Computed values

| Crystal | Space group | Method | Crystallographic density Dx [g/cm3] | Energy above the lowest-energy combination of other phases [meV per atom] | Electronic density of states at the Fermi level N(EF) [per eV per atom] |
|---|---|---|---|---|---|
| Ru2VO5 | I41/amd | r2SCAN+U | 5.61 | 153 | 0.34 |